SG4 predicts that Ba3Ti2O7 in #44 has a volume of the unit cell of 336.1 Å³ and a number of formula units Z of 2.
SCAN+rVV10 gives BaZnO2 in P3121 a volume of the unit cell (12 atoms) of 199.2 Å³.
DFT (PBEsol) gives MgIn8Pb2 in #139 a conventional cell volume (Z = 2) of 570.7 Å³.
DFT-LDA predicts that bcc Mo has a cell volume V (2 atoms) of 30.10 Å³ and a volume per atom of 15.05 Å³.
optB86b-vdW gives Mg2SCl2 in #166 a unit cell volume (hexagonal axes) of 306.1 Å³ and a number of atoms in the cell of 15.
r2SCAN meta-GGA gives Hf3Os3GeSb2 in #189 a unit cell volume of 160.6 Å³ and a number of formula units Z of 1.
r2SCAN meta-GGA predicts that CaEuTi2O6 in Cmmm has a volume of the conventional unit cell of 230.6 Å³, a number of formula units Z of 2 and a volume per atom of 11.53 Å³.
r2SCAN meta-GGA gives Li3Sn3Ge2 in #193 a cell volume V (Z = 2) of 320.5 Å³.
HSE06 hybrid DFT predicts that Ti2C in #164 has a cell volume (Z = 1) of 39.25 Å³ and a volume per atom of 13.08 Å³.
SevenNet-0 (machine-learned potential) gives HfZr3GeO10 in #160 a volume of the conventional unit cell (hexagonal axes, Z = 3) of 492.0 Å³ and a volume per atom of 10.93 Å³.
vdW-DF2 gives Mn4GeC2As in #187 a unit-cell volume of 97.31 Å³ and a number of atoms in the cell of 8.
r2SCAN+rVV10 predicts that Ga2Ge3Bi5 in R-3m has a volume of the conventional unit cell (hexagonal axes, 60 atoms) of 1860 Å³.
DFT (PBEsol) gives In4NSb3 in Pmm2 a unit cell volume of 228.5 Å³ and a number of atoms in the cell of 8.
r2SCANh predicts that GdFeO3 in Pnma has a cell volume V of 228.6 Å³ and a number of formula units Z of 4.
r2SCAN+D4 predicts that HfPo in #129 has a unit cell volume (4 atoms) of 111.2 Å³.
HSE12s predicts that PtAu3 in #25 has a cell volume V (Z = 1) of 67.72 Å³.
r2SCAN meta-GGA gives RbSc3Se4 in P63/mmc a volume of the conventional unit cell (Z = 2) of 380.0 Å³.
PET-OMat-S (machine-learned potential) gives Ti4TaC5 in #166 a unit cell volume (hexagonal axes, 30 atoms) of 312.9 Å³ and a volume per atom of 10.43 Å³.
r2SCAN meta-GGA gives Ba2S3 in #109 a cell volume of 583.4 Å³, a number of formula units Z of 4 and a volume per atom of 29.17 Å³.
r2SCAN meta-GGA gives ZnInAlSe3S in #1 a volume of the conventional unit cell (7 atoms) of 176.3 Å³.
DFT (PBEsol) gives CoRuAl6 in #160 a unit cell volume (hexagonal axes, Z = 3) of 351.3 Å³.
DFT (PBEsol) predicts that TiSiC2 in #115 has a unit-cell volume (Z = 1) of 46.50 Å³ and a volume per atom of 11.63 Å³.
DFT-LDA predicts that Ti2NbW3Al10 in #99 has a cell volume V (Z = 1) of 239.2 Å³.
DFT (PBEsol) predicts that Al3InO6 in #8 has a volume of the unit cell of 211.8 Å³ and a number of formula units Z of 2.